Computed values

| Crystal | Space group | Case | Theory | Remark | Surface energy [J/m2] |
|---|---|---|---|---|---|
| MnW6Nb2 | P-3m1 | (0001) facet | DFT (r2SCAN) | - | 3.27 |
| Ga2CaSr | Amm2 | (010) facet, 8.2 Å film | DFT-LDA | doubtful: it includes the strain energy of another functional's geometry | 0.90 |
| ScB3C3 | R-3c | (01-18) facet | DFT (r2SCAN) | - | 1.68 |
| K2H7P3O9 | P-1 | (001) facet, KO2 termination above K | DFT (r2SCAN) | - | 0.27 |
| CaMn2As2 | P-3m1 | (11-21) surface | DFT (r2SCAN) | - | 1.19 |
| NaAu2 | Fd-3m | (311) surface | DFT (r2SCAN) | - | 0.77 |
| cubic zinc indium sulfide | Fd-3m | (211) facet, a half-occupied layer of InS2 termination above ZnInS2 | DFT (r2SCAN) | - | 0.52 |
| Mg5Pb5Ag8Li2S20 | I-4 | (120) facet | DFT (r2SCAN) | - | 0.35 |